First-principles data

According to r²SCAN+U, harmonic, rhombohedral lanthanum cobalt gallium oxide La$_2$CoGaO$_6$ (space group R$\bar{3}$) has a lowest optical phonon frequency at Γ from r2SCAN+U (negative if imaginary) of 55 cm^-1, a max. phonon frequency at q = 0 (r2SCAN+U, without NAC) of 732 cm^-1, a r2SCAN+U frequency of the lowest cell-doubling zone-boundary phonon (imaginary modes listed as negative) of 71 cm^-1, a lowest phonon frequency ω$_{min}$ in r2SCAN+U (negative if imaginary, otherwise set to 0) of 0 cm^-1, a phonon ω$_{max}$ (r2SCAN+U) of 732 cm^-1 and an average vibrational frequency from r2SCAN with a Hubbard U correction of 330 cm^-1.
At the r²SCAN shifted to the HSE06 gap level, orthorhombic Sr$_3$H$_5$At (space group Cmcm) shows a RI (long-wavelength limit) of 2.06, a high-frequency dielectric constant of 4.22, a n at 589 nm of 2.14, a birefringence in the long-wavelength limit of 0.021, a birefringence at 589 nm of 0.032 and a V$_d$ of 17.
According to r²SCAN+rVV10, hexagonal ZrI$_3$ (zirconium triiodide) (space group P6$_3$/mcm) has a plasma frequency of 2.13 eV, a root-mean-square Fermi velocity of 4.50 ×10⁵ m/s, a resistivity–mean free path product (ρλ) of 66.2 ×10⁻¹⁶ Ω m², a lowest Drude plasma frequency of 0.72 eV, a maximum Drude plasma frequency of 3.54 eV and a figure of merit ρλ along the optimal transport axis of 30.1 ×10⁻¹⁶ Ω m².
According to r2SCAN meta-GGA, LiNi3Ge (space group Cmcm) has a R at λ = 450 nm of 50 %, a R at λ = 550 nm of 59 %, a R at λ = 633 nm of 59 % and a R at λ = 650 nm of 60 %.
At the r2SCAN meta-GGA level, cubic lithium calcium copper hydride LiCa$_2$CuH$_6$ (space group Fm$\bar{3}$m) shows a CBM effective mass of 0.64 m_e.
At the r²SCAN+rVV10 level, monolayer GaSe on ZrSiTe shows an unrelaxed W$_{sep}$ of 0.237 J/m², an interfacial spacing of 3.64 Å, a work function Φ of the contact of 4.90 eV and a ΔE$_{vac}$ on adding the sheet of -0.0358 eV.
According to r2SCAN meta-GGA, rhombohedral LaHf$_2$Zn$_9$ intermetallic (space group R$\bar{3}$m) has a magnetisation μ$_{0M}$ of 0.11 T and a P(E$_F$) of -17 %.
In the lab, C (diamond) shows a smallest direct gap of 7.3 eV (E0' transition). In the lab, C (phase not stated) shows a band gap of 5.2 eV. At the HSE06 hybrid DFT level, orthorhombic C (carbon) (space group Immm) shows a calculated smallest direct band-gap energy E$_g$,dir of 1.55 eV and a calculated E$_g$^SOC of 1.36 eV.
At the r²SCAN+U shifted to the HSE06 gap level, triclinic Zn$_2$Cr$_5$P$_6$O$_{24}$ (space group P$\bar{1}$) shows a RI (long-wavelength limit) of 1.80, a high-frequency dielectric constant of 3.23, a n at 589 nm of 1.83, a birefringence in the long-wavelength limit of 0.035, a birefringence at 589 nm of 0.036 and a photon energy at which the direct absorption coefficient reaches 1 μm⁻¹ of 2.89 eV.
According to r2SCAN meta-GGA, rhombohedral Al$_2$CaSb$_2$O$_7$ (space group R32) has a F$_{vib}$(50 K) of 72 meV per atom, a F$_{vib}$(100 K) of 70 meV per atom, a F$_{vib}$(200 K) of 59 meV per atom, a F$_{vib}$(298 K) of 42 meV per atom, a F$_{vib}$(600 K) of -46 meV per atom and a F$_{vib}$(1000 K) of -216 meV per atom.
According to HSE06 hybrid DFT, SrCuMgF6 (space group P-31c) has a high-frequency dielectric constant of 2.05, an index of refraction of 1.43, a birefringence magnitude of 0.013, a reflectance in the transparent region below the gap of 0.032 and an electronic polarizability of 7.72 Å³ per formula unit.
According to r2SCAN meta-GGA, tetragonal barium manganese phosphide BaMn$_2$P$_2$ (space group I4/mmm) has an E$_f$ of -1.05 eV per atom.
Experimentally, unstrained MgTiO3 (geikielite (hexagonal), R-3) has a refractive index of 2.19 (mean index). At the DFT (PBEsol) level, LiNbO3-type magnesium titanate (+2% uniaxial strain along [11-20], other dimensions held) shows a lowest zone-center optical phonon frequency (negative if imaginary) of 231.6 cm^-1, a ⟨ε$_∞$⟩ of 5.131 and a long-wavelength index of refraction (isotropic average) of 2.265.
At the r²SCAN+rVV10 level, h-boron nitride (space group P6$_3$/mmc) (at 300 K) shows a 50% quantile of the κ$_L$-weighted phonon frequency distribution for a 100 nm grain size of 319 cm^-1 and a 90% quantile of the κ$_L$-weighted phonon frequency distribution for a 100 nm grain size of 750 cm^-1.
At the r²SCAN+rVV10 level, SiC(110) (F$\bar{4}$3m) on top of CaS(100) shows a work of separation W$_{sep}$ of 0.69 J/m², a shortest interatomic distance across the interface of 2.31 Å and an interface dipole (ID) of 1.67 eV.
At the rev-vdW-DF2 level, trigonal hafnium platinum selenide Hf$_3$PtSe$_8$ (space group P$\bar{3}$m1) shows an E$_f$ of -1.10 eV per atom.